At the r2SCAN+U level, TbCr3(BO3)4 in R32 shows a hole mass (in the ab plane) of 3.6 m_e and a hole mass (along c) of 3.7 m_e. At the MS-B86bl level, Co3Pt2PdNi2 in Pmmm shows a density of states within about 0.2 eV of the Fermi level of 0.833 states/eV per atom, a spin polarisation near the Fermi level of -57.00 % and a largest spin moment on one atom of 2.084 μB.